## BaAsF (Cmcm)
r²SCAN+rVV10 results
rms displacement of F along the a axis at 298 K: 0.107 angstrom
square root of the b-axis mean-square displacement of F at 298 K: 0.126 angstrom
√⟨u_c²⟩ of F at 298 K: 0.111 angstrom